orthorhombic NiPd₂Mn₃ (space group Imma, orthorhombic) by PET-OMat-S (machine-learned potential) => lowest optical phonon at the zone centre (negative if imaginary) 78.94 cm⁻¹
CaMg2H6 (space group P4/mmm) by PET-OMAD-S (machine-learned potential) => lowest optical phonon at the zone centre (negative if imaginary) 154.0 cm⁻¹
tetragonal Sn₄AuRu (space group P4/mmm, tetragonal) by PET-OMat-S (machine-learned potential) => lowest optical phonon at the zone centre (negative if imaginary) 43.05 cm⁻¹
rhombohedral Bi₂PdBaO₆ (space group R3, rhombohedral) by r2SCAN+D3(BJ)-ATM => lowest optical phonon at the zone centre (negative if imaginary) 93.36 cm⁻¹, mean electronic relative permittivity 7.138, long-wavelength refractive index (mean over directions) 2.672